Simulation summary

Within r²SCAN with spin–orbit coupling, SrCo₄Zn₈ (I4/mmm) is found to have a spin magnetization of 0.33 T.

Cu₂CdSiTeSe₃ (Cm) was studied in Boltzmann equation in r²SCAN, where its off-diagonal share of the lattice thermal conductivity at room temperature from r2SCAN Boltzmann transport equals 3.43 %, its highest-to-lowest directional ratio of lattice thermal conductivity κl at room temperature obtained by solving the BTE with r2SCAN force constants equals 1.18, its κ_lat along the lowest-conductivity axis (T = 300 K, BTE, r²SCAN) equals 2.91 W/(m·K), its mean ratio of phonon line width to phonon frequency at room temperature (DFT-BTE, r2SCAN) equals 3.34 % and its r2SCAN BTE lattice thermal conductivity at room temperature, averaged over x, y and z equals 3.23 W/(m·K).

A silver monovacancy (VAg) in AgCuIn₂S₄ (I4̄2m) (in the growth environment that most promotes this defect) was studied in r²SCAN with HSE06 band edges, where its defect formation energy of the 0 charge state for EF at the valence band edge equals 0.91 eV and its defect formation energy of the -1 charge state for EF at the valence band edge equals 0.99 eV.

Within DFT-r2SCAN, RbTlGe₂F₆ (C2/c) is found to have an E_above_hull of 99 meV per atom, a cohesion energy of 3.95 eV/atom, a ρ_calc of 4.46 g/cm^3 and a heat of formation with spin-orbit effects included of -2.341 eV/atom.

Within DFT-HSE06, full-Heusler Fe2TaAl (Fm-3m) is found to have an ion-clamped dielectric constant of 19.5, a refractive index of 4.41, a refractive index anisotropy (Δn) of 0.000, a reflectance R (hν < Eg) of 0.398 and an electronic polarizability of 10.4 Å³ per formula unit.

Ca2CdZnS4 (Pmm2) was studied in DFT-PBEsol, where its conduction-band effective mass equals 0.25 m0.

Within DFT-r2SCAN, Ca₃Tl₂Pb (Cmmm) is found to have a ρλ along the worst axis of 17.5 ×10⁻¹⁶ Ω m².

A dilute solid solution of copper in Hf₄TiN₄ (I4/m) was studied in DFT-r2SCAN, where its enthalpy of dissolution per Cu atom equals 2.42 eV, its Cu dissolution enthalpy under solute-saturated conditions equals 2.64 eV, its ΔV_rel(Cu) equals 1.2 Å3 and its heat of solution at saturation minus that from the element equals 0.21 eV.

Eu2BN2Br (R-3m) was studied in DFT-r2SCAN, where its E_above_hull equals 0.0 meV per atom, its cohesion energy equals 5.17 eV/atom and its ρ_calc equals 5.64 g/cm^3.

BaCr2(P2O7)2 (P-1) was studied in r²SCAN+U, where its average spin moment per Cr atom including induced moments equals 3 μB.

Within DFT-r2SCAN, MgNi₂P (Pnma) is found to have a P a-axis RMS displacement at 298 K of 0.067 angstrom, an RMS atomic displacement (P, b axis, 298 K) of 0.067 angstrom and an rms displacement of P along c at 298 K of 0.071 angstrom.

Within rVV10, TiSnTaSe6 (P3m1) (+2% biaxial strain in the (10-10) plane, other dimensions held) is found to have a lowest Γ-point phonon frequency excluding acoustic modes (imaginary reported as negative) of 15.46 cm^-1.